Computed values

formula & space group & system & theory & remark & result \\
\hline
Y2MnS4 & Cmc21 & - & DFT (r2SCAN) & - & largest atom-resolved magnetic moment 4.34 μB; spontaneous magnetization 0.00 T; energy of the lowest non-ferromagnetic order relative to the ferromagnetic state -11 meV per magnetic atom \\
CsClO3 & #160 & p-type carriers & r2SCAN + SOC & - & 600 K Seebeck coefficient when doped to 1e+18 carriers per cubic centimeter 764 μV K⁻¹; 600 K Seebeck coefficient when doped to 1e+19 carriers per cubic centimeter 566 μV K⁻¹; 600 K Seebeck coefficient when doped to 1e+20 carriers per cubic centimeter 368 μV K⁻¹; 600 K Seebeck coefficient when doped to 1e+21 carriers per cubic centimeter 178 μV K⁻¹ \\
Sc6Al2CO & #225 & - & SevenNet-0 (machine-learned potential) & - & shear modulus (VRH average) 41.03 GPa; Hill-averaged Young's modulus 107.5 GPa; single-crystal elastic constant C11 181.5 GPa; single-crystal elastic constant C12 50.15 GPa; single-crystal elastic constant C44 29.66 GPa; Poisson's ratio (Hill) 0.309 \\
FeNiRuGe & #216 & - & DFT (r2SCAN) & - & spontaneous magnetization 0.93 T; P(EF) -57 % \\
MgCu3 & #194 & - & DFT (r2SCAN) & - & ωp 7.45 eV; r.m.s. Fermi speed 10.2 ×10⁵ m/s; bulk resistivity × electron mean free path 9.45 ×10⁻¹⁶ Ω m²; lowest plasma frequency ωp 6.92 eV; largest principal value of ωp 8.40 eV; figure of merit ρλ along the optimal transport axis 7.63 ×10⁻¹⁶ Ω m² \\
HfFeP & #62 & - & DFT (r2SCAN) & - & EFG Vzz (P) 2.60 ×10²¹ V/m²; phosphorus electric field gradient (EFG) asymmetry parameter 0.18 \\
CaF2 & #225 & native F interstitial (F_i) & r2SCAN with HSE06 band edges & - & (+/0) level relative to the valence band maximum 0.81 eV; (+/0) level's depth below the conduction band minimum 8.64 eV; (0/−) level relative to the valence band maximum 2.04 eV; (0/−) level's depth below the conduction band minimum 7.41 eV \\
NaMn5Cl12 & #12 & - & r2SCAN+U+rVV10 & - & volume 22.9 Å3/atom \\
Zr2CuSi & #59 & - & DFT (r2SCAN) & - & crystal density 6.36 g cm⁻³; energy relative to competing phases 41 meV per atom; cohesive energy per atom 5.60 eV atom⁻¹; electronic density of states at the Fermi level N(EF) 0.63 per eV per atom \\
K4PdAs2 & #166 & - & hybrid DFT (HSE06) & doubtful: it includes the strain energy of another functional's geometry & E_form -0.37 eV atom⁻¹ \\
Ca2Sc2O5 & #62 & (101) surface plane & r2SCAN+rVV10 & - & γ_surf 1.51 J m⁻² \\
F-43m CdS(111)A/R3m InSe(0001) interface & - & - & r2SCAN+rVV10 & - & work of separation (WoS) 0.37 J m⁻²; shortest interatomic distance across the interface 3.06 Å; interface dipole Δ 0.39 eV \\